Simulation summary

compound & symmetry & functional & result \\
\hline
HfTi$_2$NiIr$_2$Al$_3$ & No. 38 & r2SCAN & electrons per atom (filled shells, Ir 5d) 7.9; band centre from the Fermi level (filled shells, Ir 5d) -3.44 eV; electrons per atom (filled shells, Al 3p) 2.4; band centre from the Fermi level (filled shells, Al 3p) -3.34 eV \\
BaCaBi & P4/nmm & r2SCAN+rVV10 & electrons per atom (filled shells, Ba 5p) 6.0; band centre from the Fermi level (filled shells, Ba 5p) -14.55 eV; electrons per atom (filled shells, Bi 6s) 1.8; band centre from the Fermi level (filled shells, Bi 6s) -10.82 eV; electrons per atom (filled shells, Bi 6p) 4.8; band centre from the Fermi level (filled shells, Bi 6p) -2.35 eV \\
LaGaSb2 & C2221 & r2SCAN+rVV10 & electrons per atom (filled shells, La 5d) 2.2; band centre from the Fermi level (filled shells, La 5d) -2.28 eV; electrons per atom (filled shells, La 4f) 0.2; band centre from the Fermi level (filled shells, La 4f) -1.32 eV; electrons per atom (filled shells, Ga 4s) 1.2; band centre from the Fermi level (filled shells, Ga 4s) -5.91 eV \\
Mg$_2$Pd$_4$InSb & No. 166 & r2SCAN & electrons per atom (filled shells, Pd 4d) 9.5; band centre from the Fermi level (filled shells, Pd 4d) -3.34 eV; electrons per atom (filled shells, In 5s) 1.2; band centre from the Fermi level (filled shells, In 5s) -6.56 eV; electrons per atom (filled shells, In 5p) 2.6; band centre from the Fermi level (filled shells, In 5p) -3.37 eV \\